hexagonal BaTiS3 (P63/mmc) was studied in r²SCAN+rVV10, where its unit cell volume equals 228.1 Å³, its number of atoms in the cell equals 10 and its volume per atom equals 22.81 Å³.
Within PET-OMat-S (machine-learned potential), TaNb2W3 (P1) is found to have a unit cell volume (12 atoms) of 205.5 Å³.
Within HSE, WTe3O12 (R-3c) is found to have a unit cell volume (hexagonal axes) of 1140 Å³ and a number of atoms in the cell of 96.
Within PET-OMat-S (machine-learned potential), Fe2Co3Pt2Ni (I-4m2) is found to have a unit cell volume of 198.3 Å³, a number of formula units Z of 2 and a volume per atom of 12.39 Å³.
Within MACE-MPA-0 (machine-learned potential), SrZnSi (P-6m2) is found to have a unit cell volume of 73.03 Å³ and a number of formula units Z of 1.
Within r²SCAN+D4, HgF (I4/mmm) is found to have a unit cell volume (8 atoms) of 145.3 Å³.
Hf5Sb4 (I4/m) was studied in MACE-MPA-0 (machine-learned potential), where its unit cell volume equals 453.3 Å³ and its number of formula units Z equals 2.
Ga5P2As2Sb (R3m) was studied in GGA-PBE, where its unit cell volume (hexagonal axes) equals 712.5 Å³, its number of formula units Z equals 3 and its volume per atom equals 23.75 Å³.
Within SevenNet-0 (machine-learned potential), Be2CdTe3 (I4/mmm) is found to have a unit cell volume of 270.4 Å³, a number of formula units Z of 2 and a volume per atom of 22.53 Å³.
Within r²SCAN, Mn6GeSi (Pm-3) (remark: doubtful: the run may have ended in a false, metastable or unconverged electronic or spin state) is found to have a unit cell volume of 93.30 Å³ and a number of formula units Z of 1.
Within PBE0, TlLu(CO3)2 (P321) is found to have a unit cell volume (Z = 3) of 420.3 Å³.
V4Co3Ru (Im-3m) was studied in r²SCAN+rVV10, where its unit cell volume equals 197.2 Å³ and its number of formula units Z equals 2.